DFT results

With LDA, we obtain for In<sub>3</sub>GaTe<sub>4</sub> in No. 97 a unit cell volume of 457.0 Å³ and a number of formula units Z of 2.
Calculations on AgSn in No. 191 with PBEsol yield a unit-cell volume (6 atoms) of 138.7 Å³.
With r2SCAN+rVV10, we obtain for In<sub>3</sub>Al<sub>3</sub>SiS<sub>8</sub> in No. 5 a unit cell volume (60 atoms) of 1419 Å³ and a volume per atom of 23.65 Å³.
Calculations on ZrHf<sub>3</sub>O<sub>8</sub> in No. 122 with MACE-MPA-0 (machine-learned potential) yield a conventional cell volume of 693.1 Å³ and a number of formula units Z of 4.
With SevenNet-l3i5 (machine-learned potential), we obtain for ilmenite-type MgGeO3 in R-3 a cell volume V (hexagonal axes) of 302.7 Å³ and a number of formula units Z of 6.
With r2SCAN, we obtain for Li<sub>4</sub>Sr<sub>3</sub>Ge<sub>2</sub>N<sub>6</sub> in No. 8 a cell volume V of 396.6 Å³ and a number of atoms in the cell of 30.
With r2SCAN+rVV10, we obtain for Cs<sub>2</sub>PtTe<sub>2</sub>S in No. 1 a volume of the unit cell of 426.1 Å³ and a number of formula units Z of 2.
With MACE-MPA-0 (machine-learned potential), we obtain for Pt in No. 225 a unit cell volume of 62.88 Å³ and a number of atoms in the cell of 4.
Calculations on ordered InP<sub>0.5</sub>As<sub>0.5</sub> in No. 46 with GFN1-xTB (tight binding) yield a unit cell volume (32 atoms) of 871.6 Å³ and a volume per atom of 27.24 Å³.
Calculations on Ru<sub>2</sub>PtCu<sub>4</sub>Al<sub>3</sub> in No. 156 with MACE-MPA-0 (machine-learned potential) yield a cell volume (Z = 1) of 151.4 Å³.
With PBEsol, we obtain for Ta<sub>3</sub>Cd in No. 65 a cell volume (8 atoms) of 144.8 Å³ and a volume per atom of 18.10 Å³.
Calculations on MgB4 in Pnma with r2SCAN yield a volume of the conventional unit cell of 177.4 Å³ and a number of atoms in the cell of 20.
With SCAN, we obtain for Al3B3N3SbP2 in P31m a unit cell volume (12 atoms) of 147.3 Å³.
With r2SCAN, we obtain for Ba<sub>2</sub>AgCuSb<sub>2</sub> in No. 187 a unit cell volume (Z = 1) of 184.0 Å³.
Calculations on Ag2CdSe2 in P-3m1 with r2SCAN+rVV10 yield a unit cell volume (5 atoms) of 108.5 Å³ and a volume per atom of 21.69 Å³.
With PBEsol, we obtain for MgZn2O3 in P3m1 a unit cell volume (6 atoms) of 71.00 Å³ and a volume per atom of 11.83 Å³.
Calculations on BiSbSe<sub>3</sub> in No. 9 with PBE yield a conventional cell volume (20 atoms) of 609.8 Å³.
With GFN1-xTB (tight binding), we obtain for bcc Pd a cell volume of 31.59 Å³, a number of atoms in the cell of 2 and a volume per atom of 15.80 Å³.
Calculations on Ti<sub>2</sub>CrIr in No. 225 with PBEsol yield a unit-cell volume (Z = 4) of 222.6 Å³.
Calculations on Sr<sub>2</sub>Ag<sub>2</sub>Sn in No. 15 with r2SCAN yield a unit cell volume of 556.2 Å³ and a number of formula units Z of 4.
Calculations on HoIr in No. 221 with revPBE yield a unit-cell volume of 40.32 Å³ and a number of atoms in the cell of 2.
With HSE06, we obtain for Hf<sub>2</sub>SiN in No. 194 a cell volume V of 118.0 Å³ and a number of atoms in the cell of 8.
Calculations on MoCrB<sub>2</sub> in No. 109 with SevenNet-0 (machine-learned potential) yield a unit cell volume (16 atoms) of 150.9 Å³.
With BEEF-vdW, we obtain for Cs<sub>2</sub>MgSn<sub>3</sub>Se<sub>8</sub> in No. 19 a cell volume of 2113 Å³ and a number of formula units Z of 4.